First-principles data

formula  symmetry  functional  result
Cs2 O3 Os1  P6_3/mmc  r²SCAN+rVV10  EFG tensor eigenvalue Vzz for O 3.33 ×10²¹ V/m²; EFG asymmetry (O) 0.83; absolute value of the nuclear quadrupole coupling constant of oxygen 2.06 MHz; highest pure quadrupole resonance frequency of oxygen 0.562 MHz
As2 O1 Ti6  C2/m  DFT-r2SCAN  EFG tensor eigenvalue Vzz for As 4.56 ×10²¹ V/m²; EFG asymmetry (As) 0.14; absolute value of the nuclear quadrupole coupling constant of arsenic 34.3 MHz; highest pure quadrupole resonance frequency of arsenic 17.2 MHz; EFG tensor eigenvalue Vzz for O 2.41 ×10²¹ V/m²; EFG asymmetry (O) 0.48
Nb2 V4 W5  P-1  DFT-r2SCAN  EFG tensor eigenvalue Vzz for Nb -5.42 ×10²¹ V/m²; EFG asymmetry (Nb) 0.39; absolute value of the nuclear quadrupole coupling constant of niobium 42.0 MHz; highest pure quadrupole resonance frequency of niobium 6.90 MHz
UNi4Zn  F-43m  DFT-r2SCAN  EFG tensor eigenvalue Vzz for Ni -6.11 ×10²¹ V/m²; EFG asymmetry (Ni) 0.00; absolute value of the nuclear quadrupole coupling constant of nickel 23.9 MHz; highest pure quadrupole resonance frequency of nickel 12.0 MHz; EFG tensor eigenvalue Vzz for Zn 0.32 ×10²¹ V/m²; EFG asymmetry (Zn) 0.00
Al12 Au7 Y2  P-3  DFT-r2SCAN  EFG tensor eigenvalue Vzz for Y -4.97 ×10²¹ V/m²; EFG asymmetry (Y) 0.00
ZrRhB4  Pbam  DFT-r2SCAN  EFG tensor eigenvalue Vzz for Zr -1.37 ×10²¹ V/m²; EFG asymmetry (Zr) 0.01; absolute value of the nuclear quadrupole coupling constant of zirconium 5.83 MHz; highest pure quadrupole resonance frequency of zirconium 1.75 MHz; EFG tensor eigenvalue Vzz for Rh 2.61 ×10²¹ V/m²; EFG asymmetry (Rh) 0.72
Ag2 Ce1 Cs1 F8  I422  DFT-r2SCAN  EFG tensor eigenvalue Vzz for F 8.19 ×10²¹ V/m²; EFG asymmetry (F) 0.15
RbCu2SbBr6  R-3  r²SCAN+rVV10  EFG tensor eigenvalue Vzz for Br 22.0 ×10²¹ V/m²; EFG asymmetry (Br) 0.95; absolute value of the nuclear quadrupole coupling constant of bromine 164 MHz; highest pure quadrupole resonance frequency of bromine 93.4 MHz
Ag2 La7 Ru2  Imm2  DFT-r2SCAN  EFG tensor eigenvalue Vzz for Ru -6.66 ×10²¹ V/m²; EFG asymmetry (Ru) 0.84; absolute value of the nuclear quadrupole coupling constant of ruthenium 74.1 MHz; highest pure quadrupole resonance frequency of ruthenium 20.1 MHz
YPu5P6  C2/m  DFT-r2SCAN  EFG tensor eigenvalue Vzz for Y 0.37 ×10²¹ V/m²; EFG asymmetry (Y) 0.31
Ca2 P1 Sr1  R-3m  r²SCAN+rVV10  EFG tensor eigenvalue Vzz for P 2.90 ×10²¹ V/m²; EFG asymmetry (P) 0.00
Cl6 Ir1 Li1 Tl2  P-3m1  r²SCAN+rVV10  EFG tensor eigenvalue Vzz for Li 0.026 ×10²¹ V/m²; EFG asymmetry (Li) 0.00; absolute value of the nuclear quadrupole coupling constant of lithium 0.025 MHz; highest pure quadrupole resonance frequency of lithium 0.013 MHz; EFG tensor eigenvalue Vzz for Tl 2.61 ×10²¹ V/m²; EFG asymmetry (Tl) 0.00
C5H9BrI5N5O  P-1  r²SCAN+rVV10  EFG tensor eigenvalue Vzz for O -13.8 ×10²¹ V/m²; EFG asymmetry (O) 0.83; absolute value of the nuclear quadrupole coupling constant of oxygen 8.55 MHz; highest pure quadrupole resonance frequency of oxygen 2.33 MHz; EFG tensor eigenvalue Vzz for Br 5.07 ×10²¹ V/m²; EFG asymmetry (Br) 0.39
C15H12N4OS  P-1  r²SCAN+rVV10  EFG tensor eigenvalue Vzz for O 17.4 ×10²¹ V/m²; EFG asymmetry (O) 0.78; absolute value of the nuclear quadrupole coupling constant of oxygen 10.8 MHz; highest pure quadrupole resonance frequency of oxygen 2.95 MHz; EFG tensor eigenvalue Vzz for S -19.7 ×10²¹ V/m²; EFG asymmetry (S) 0.91
I6 K1 Pa1 Tl1  P-31c  r²SCAN+rVV10  EFG tensor eigenvalue Vzz for K 0.46 ×10²¹ V/m²; EFG asymmetry (K) 0.00; absolute value of the nuclear quadrupole coupling constant of potassium 0.674 MHz; highest pure quadrupole resonance frequency of potassium 0.337 MHz; EFG tensor eigenvalue Vzz for Tl 3.42 ×10²¹ V/m²; EFG asymmetry (Tl) 0.00
Ba8 I4 N1 P3  R-3m  r²SCAN+rVV10  EFG tensor eigenvalue Vzz for P 1.25 ×10²¹ V/m²; EFG asymmetry (P) 0.80; EFG tensor eigenvalue Vzz for N 0.61 ×10²¹ V/m²; EFG asymmetry (N) 0.00; absolute value of the nuclear quadrupole coupling constant of nitrogen 0.300 MHz; highest pure quadrupole resonance frequency of nitrogen 0.225 MHz
Ba5 Bi1 P2  I4/mcm  r²SCAN+rVV10  EFG tensor eigenvalue Vzz for Bi -2.02 ×10²¹ V/m²; EFG asymmetry (Bi) 0.00; absolute value of the nuclear quadrupole coupling constant of bismuth 20.6 MHz; highest pure quadrupole resonance frequency of bismuth 3.43 MHz; EFG tensor eigenvalue Vzz for P -1.02 ×10²¹ V/m²; EFG asymmetry (P) 0.94
Hf1 Rh6 Zr1  P4/mmm  DFT-r2SCAN  EFG tensor eigenvalue Vzz for Hf 0.84 ×10²¹ V/m²; EFG asymmetry (Hf) 0.00; absolute value of the nuclear quadrupole coupling constant of hafnium 68.8 MHz; highest pure quadrupole resonance frequency of hafnium 14.7 MHz; EFG tensor eigenvalue Vzz for Zr -0.56 ×10²¹ V/m²; EFG asymmetry (Zr) 0.00
Ga1 Pd4 Pt3  C2/m  DFT-r2SCAN  EFG tensor eigenvalue Vzz for Ga 1.71 ×10²¹ V/m²; EFG asymmetry (Ga) 0.45; absolute value of the nuclear quadrupole coupling constant of gallium 7.07 MHz; highest pure quadrupole resonance frequency of gallium 3.65 MHz
Ag2 Cd1 S1 Sn1 Te3  Cm  r²SCAN+rVV10  EFG tensor eigenvalue Vzz for Ag -4.46 ×10²¹ V/m²; EFG asymmetry (Ag) 0.40; EFG tensor eigenvalue Vzz for Cd 2.56 ×10²¹ V/m²; EFG asymmetry (Cd) 0.56; EFG tensor eigenvalue Vzz for Sn -1.79 ×10²¹ V/m²; EFG asymmetry (Sn) 0.91
Al1 Mn2 V1  P4/mmm  DFT-r2SCAN  EFG tensor eigenvalue Vzz for Mn -1.61 ×10²¹ V/m²; EFG asymmetry (Mn) 0.85; absolute value of the nuclear quadrupole coupling constant of manganese 12.8 MHz; highest pure quadrupole resonance frequency of manganese 3.47 MHz; EFG tensor eigenvalue Vzz for V -0.25 ×10²¹ V/m²; EFG asymmetry (V) 0.00
Au1 La1 Rh1 Sn2  P4/nmm  DFT-r2SCAN  EFG tensor eigenvalue Vzz for La 3.94 ×10²¹ V/m²; EFG asymmetry (La) 0.00; absolute value of the nuclear quadrupole coupling constant of lanthanum 19.6 MHz; highest pure quadrupole resonance frequency of lanthanum 4.21 MHz; EFG tensor eigenvalue Vzz for Rh -0.56 ×10²¹ V/m²; EFG asymmetry (Rh) 0.00
Fe1 Ga2 Nb6  P-62m  DFT-r2SCAN  EFG tensor eigenvalue Vzz for Fe 5.95 ×10²¹ V/m²; EFG asymmetry (Fe) 0.00; EFG tensor eigenvalue Vzz for Ga 5.94 ×10²¹ V/m²; EFG asymmetry (Ga) 0.00; absolute value of the nuclear quadrupole coupling constant of gallium 24.5 MHz; highest pure quadrupole resonance frequency of gallium 12.3 MHz
Ca8In2Si  Immm  DFT-r2SCAN  EFG tensor eigenvalue Vzz for In -8.01 ×10²¹ V/m²; absolute value of the nuclear quadrupole coupling constant of indium 149 MHz; highest pure quadrupole resonance frequency of indium 24.9 MHz
Ce3 Na4 S8 Sn1  R-3m  DFT-r2SCAN  EFG tensor eigenvalue Vzz for Sn 0.35 ×10²¹ V/m²; EFG asymmetry (Sn) 0.18
iron orthoniobate  I-4m2  r²SCAN+U  EFG tensor eigenvalue Vzz for Fe 4.46 ×10²¹ V/m²; EFG asymmetry (Fe) 0.00; EFG tensor eigenvalue Vzz for Nb -4.62 ×10²¹ V/m²; EFG asymmetry (Nb) 0.00; absolute value of the nuclear quadrupole coupling constant of niobium 35.8 MHz; highest pure quadrupole resonance frequency of niobium 5.96 MHz
Gd1 Na1 P2 S6  P-1  DFT-r2SCAN  EFG tensor eigenvalue Vzz for Na 0.72 ×10²¹ V/m²; EFG asymmetry (Na) 0.85; absolute value of the nuclear quadrupole coupling constant of sodium 1.82 MHz; highest pure quadrupole resonance frequency of sodium 1.01 MHz; EFG tensor eigenvalue Vzz for Gd -7.27 ×10²¹ V/m²; EFG asymmetry (Gd) 0.88
Li4 O8 Pb3  R-3m  DFT-r2SCAN  EFG tensor eigenvalue Vzz for Pb 18.9 ×10²¹ V/m²; EFG asymmetry (Pb) 0.20
Br1 Cl1 Tl2  P4/mmm  r²SCAN+rVV10  EFG tensor eigenvalue Vzz for Br -0.039 ×10²¹ V/m²; EFG asymmetry (Br) 0.00; absolute value of the nuclear quadrupole coupling constant of bromine 0.293 MHz; highest pure quadrupole resonance frequency of bromine 0.147 MHz; EFG tensor eigenvalue Vzz for Cl 0.013 ×10²¹ V/m²; EFG asymmetry (Cl) 0.00
Eu1 Pb6 Y1  P4/mmm  DFT-r2SCAN  EFG tensor eigenvalue Vzz for Eu 2.37 ×10²¹ V/m²; EFG asymmetry (Eu) 0.01; absolute value of the nuclear quadrupole coupling constant of europium 51.8 MHz; highest pure quadrupole resonance frequency of europium 15.5 MHz; EFG tensor eigenvalue Vzz for Y -1.05 ×10²¹ V/m²; EFG asymmetry (Y) 0.07
YFe4Ni8  I4/mmm  DFT-r2SCAN  EFG tensor eigenvalue Vzz for Y 1.42 ×10²¹ V/m²; EFG asymmetry (Y) 0.00; EFG tensor eigenvalue Vzz for Fe -6.92 ×10²¹ V/m²; EFG asymmetry (Fe) 0.69
Ti2CoIr2CuAl2  P-4m2  DFT-r2SCAN  EFG tensor eigenvalue Vzz for Al -0.25 ×10²¹ V/m²; EFG asymmetry (Al) 0.85; absolute value of the nuclear quadrupole coupling constant of aluminum 0.869 MHz; highest pure quadrupole resonance frequency of aluminum 0.235 MHz